WSnO5 (#6) / r2SCAN meta-GGA / unit-cell volume: 95.14 Å³ / number of atoms in the cell: 7